Calculated properties

compound, symmetry, method, result
Ni2Cu2AlIn2, Amm2, PBEsol, unit cell volume 390.6 Å³; number of atoms in the cell 28
TaWC2, P4/mmm, PET-OMat-S (machine-learned potential), unit cell volume 43.46 Å³; number of formula units Z 1; volume per atom 10.86 Å³
Pt5Cu7, Cm, EAM (force field), unit cell volume (24 atoms) 301.4 Å³; volume per atom 12.56 Å³
Mg5Zn21Ga2Se28, Cm, r2SCANh, unit cell volume (112 atoms) 2636 Å³
K2EuGeSe5, P21/c, r2SCAN+D3, unit cell volume (36 atoms) 1021 Å³; volume per atom 28.35 Å³
K2CuCl3, I4/mmm, SCAN, unit cell volume 309.5 Å³; number of atoms in the cell 12
Na2SnTeO6, R3, r2SCAN, unit cell volume (hexagonal axes) 390.3 Å³; number of atoms in the cell 30; volume per atom 13.01 Å³
AuCu2GaS4, P1, PET-OMAD-S (machine-learned potential), unit cell volume 298.2 Å³; number of formula units Z 2
LuPtAl, P-62m, PBE, unit cell volume 172.2 Å³; number of atoms in the cell 9
TaRu4NiAl2, R-3m, PBEsol, "unit cell volume (hexagonal axes, 24 atoms) 323.2 Å³"
Mo2O3, R-3c, r2SCAN, unit cell volume (hexagonal axes) 313.8 Å³; number of formula units Z 6
CsNa2VSe4, I-42m, r2SCAN+rVV10, unit cell volume (16 atoms) 496.2 Å³